- trigonal AlSnS<sub>2</sub> (P3m1): r2SCAN+rVV10 energy above hull (E<sub>hull</sub>) 79 meV atom⁻¹, cohesive energy per atom 4.18 eV per atom, Fermi-level density of states 0.13 per eV per atom, γ<sub>bare</sub> 1.24 mJ/(mol K²), density 4.21 g/cm3, formation enthalpy with spin-orbit coupling -0.839 eV per atom
- hexagonal YNiPt (P-62m): DFT-r2SCAN energy above hull (E<sub>hull</sub>) 103 meV atom⁻¹, cohesive energy per atom 5.63 eV per atom, Fermi-level density of states 0.49 per eV per atom, γ<sub>bare</sub> 3.48 mJ/(mol K²), density 10.88 g/cm3, formation enthalpy with spin-orbit coupling -0.796 eV per atom
- triclinic CoInF<sub>6</sub> (P-1): r2SCAN+U heat capacity C<sub>v</sub> at 50 K 33.6 J/(mol K), heat capacity C<sub>v</sub> at 100 K 84.0 J/(mol K), heat capacity C<sub>v</sub> at 200 K 142.4 J/(mol K), heat capacity C<sub>v</sub> at 298 K 168.0 J/(mol K), heat capacity C<sub>v</sub> at 600 K 190.4 J/(mol K), heat capacity C<sub>v</sub> at 1000 K 196.0 J/(mol K)
- rhombohedral MgSn(BO<sub>3</sub>)<sub>2</sub> (R-3): DFT-r2SCAN vibrational entropy S<sub>vib</sub> at T = 50 K 4 J/(mol K), vibrational entropy S<sub>vib</sub> at T = 100 K 21 J/(mol K), vibrational entropy S<sub>vib</sub> at T = 200 K 75 J/(mol K), vibrational entropy S<sub>vib</sub> at T = 298 K 127 J/(mol K), vibrational entropy S<sub>vib</sub> at T = 600 K 255 J/(mol K), vibrational entropy S<sub>vib</sub> at T = 1000 K 369 J/(mol K)